Computed values

tetragonal Nb$_4$SiSn$_2$Ti [I4/mcm] was studied in DFT-PBEsol, where its net moment per formula unit equals 0.00 μB.
Within r2SCAN+rVV10, tetragonal Cu$_4$Se$_4$Ti [I$\bar{4}$2m] is found to have a net moment per formula unit of 0.00 μB.